First-principles data

YMnGe3 (space group P63/mmc, hexagonal); r2SCAN meta-GGA; magnetization M: 0.60 μB per atom
CuMn2O5 (space group Cc, monoclinic); r2SCAN+U; C44: 96.1 GPa; C55: 89.6 GPa; C66: 95.5 GPa; C15: 25.9 GPa; C25: 12.9 GPa; C35: -5.9 GPa